First-principles data

At the r²SCAN+D3(BJ) level, Mo3ReS6Te2 (Imm2, orthorhombic) (biaxially strained by -1.5% in the (010) plane) shows a maximum first-shell bond length around rhenium of 2.402 Å and a strain component in the direction normal to (010) of 0.899 %.